formula	space group	method	remark	result
Br1 K1 O3	R3m	GGA-PBE	-	volume of the unit cell (hexagonal axes, Z = 3) 278.5 Å³
Hf4Ag3AuCu16	P-43m	GGA-PBEsol	-	volume of the unit cell (Z = 1) 323.0 Å³
intermetallic Hf5Sn3	P6_3/mcm	HSE06+D3	-	volume of the unit cell 334.7 Å³; number of atoms in the cell 16
titanium molybdenum silicide TiMoSi2	P2_1/m	DFT-LDA	-	volume of the unit cell (8 atoms) 111.7 Å³; volume per atom 13.96 Å³
Bi3 Ge1 Sb1 Se7	P3m1	rVV10	-	volume of the unit cell 342.2 Å³; number of formula units Z 1
lutetium bismuth oxide LuBiO2	R-3m	r2SCAN meta-GGA	-	volume of the unit cell (hexagonal axes) 211.7 Å³; number of atoms in the cell 12; volume per atom 17.64 Å³
PbIn2S4	C2/m	r2SCAN meta-GGA	-	volume of the unit cell 351.3 Å³; number of atoms in the cell 14
CuCNSe	R3m	GGA-PBEsol	-	volume of the unit cell (hexagonal axes, 12 atoms) 230.7 Å³
strontium lead selenide SrPb3Se4	Pm-3m	r²SCAN+rVV10	-	volume of the unit cell (8 atoms) 234.3 Å³
sodium copper tin telluride Na2Cu2SnTe4	C2/m	r2SCAN meta-GGA	-	volume of the unit cell 483.5 Å³; number of formula units Z 2
intermetallic ScZr2In3	Cmmm	r2SCAN meta-GGA	-	volume of the unit cell (Z = 2) 263.7 Å³; volume per atom 21.97 Å³
lanthanum copper sulfide LaCuS2	P3m1	r2SCAN meta-GGA	-	volume of the unit cell 91.02 Å³; number of formula units Z 1; volume per atom 22.75 Å³
yttrium disilicide (YSi2)	P6/mmm	GGA-PBEsol	-	volume of the unit cell (3 atoms) 55.81 Å³
thorium tritelluride (ThTe3)	P2_1/m	rVV10	-	volume of the unit cell 292.1 Å³; number of formula units Z 2
intermetallic Mn2AlGa5	C222	HISS	doubtful	volume of the unit cell 265.4 Å³; number of formula units Z 2
Hg1 Se2 Te2 Zn3	P3m1	PET-MAD-S 1.6 (machine-learned potential)	-	volume of the unit cell (8 atoms) 217.8 Å³